formula & space group & functional & result \\
\hline
Li$_{2}$Ca$_{3}$PuO$_{6}$ & No. 12 & r²SCAN & unit-cell volume (24 atoms) 308.2 Å³; volume per atom 12.84 Å³ \\
ordered CdTe$_{0.25}$S$_{0.75}$ & No. 31 & r2SCAN+rVV10 & cell volume (16 atoms) 434.6 Å³ \\
BaSrPd2P2 & P-3m1 & MACE-MPA-0 (machine-learned potential) & cell volume V 140.1 Å³; number of formula units Z 1 \\
Co$_{2}$AlSi$_{2}$ & No. 164 & r²SCAN & cell volume V (Z = 1) 60.15 Å³ \\
La4Ag2AuGa & R-3m & r²SCAN & unit cell volume (hexagonal axes, Z = 3) 654.7 Å³ \\
IrGa$_{3}$ & No. 136 & r²SCAN & unit cell volume (Z = 4) 281.0 Å³; volume per atom 17.56 Å³ \\
MgPdZn2 & Fm-3m & r²SCAN & unit-cell volume 238.2 Å³; number of atoms in the cell 16; volume per atom 14.89 Å³ \\
SrPt$_{3}$Al$_{2}$ & No. 191 & SCAN & unit cell volume 105.7 Å³; number of formula units Z 1 \\
Co$_{6}$Fe$_{3}$AlIn$_{2}$ & No. 71 & r²SCAN & volume of the conventional unit cell (24 atoms) 300.6 Å³; volume per atom 12.52 Å³ \\
ThRuAlH$_{2}$ & No. 194 & r²SCAN & cell volume V 136.4 Å³; number of formula units Z 2; volume per atom 13.64 Å³ \\
TlInTe2 & I-4m2 & PBEsol & volume of the unit cell 270.7 Å³; number of formula units Z 2 \\
γ-CsPbI$_{3}$ & - & RPBE & unit cell volume 1091 Å³; number of atoms in the cell 20 \\